First-principles data

* Pr2MgAu4Hg2 (R-3m, No. 166): PBEsol volume of the unit cell (hexagonal axes) 596.7 Å³, number of atoms in the cell 27
* Ba3SrTa2O9 (P-3m1): MACE-MPA-0 (machine-learned potential) volume of the conventional unit cell (15 atoms) 241.5 Å³
* face-centered cubic Pd: GFN1-xTB (tight binding) unit cell volume 63.31 Å³, number of atoms in the cell 4
* NaCaB5O6(OH)6·5H2O (P-1): rVV10 cell volume 674.4 Å³, number of formula units Z 2, volume per atom 8.430 Å³
* LaYNi2 (Pm): N12 unit-cell volume 83.49 Å³, number of atoms in the cell 4
* BaMgPt2In (I-4m2, No. 119): r2SCAN unit cell volume (10 atoms) 234.2 Å³
* VAu3 (I4/mmm, No. 139): PBEsol (remark: not the ground state) unit cell volume (Z = 2) 130.2 Å³
* Sr3CaIr2Au2In8 (Cm, No. 8): PBEsol unit cell volume 760.0 Å³, number of formula units Z 2
* SrCa6Ag2 (C2/m): r2SCAN cell volume 660.2 Å³, number of atoms in the cell 18
* Zn3S2Te (P3m1, No. 156): PET-OMat-S+D3(BJ) (machine-learned potential) volume of the conventional unit cell (Z = 1) 133.3 Å³
* In4NPAs2 (Cm, No. 8): PET-OMat-S (machine-learned potential) volume of the conventional unit cell 398.3 Å³, number of atoms in the cell 16, volume per atom 24.89 Å³
* LaGa2 (P6/mmm, No. 191): PBEsol volume of the conventional unit cell (3 atoms) 69.80 Å³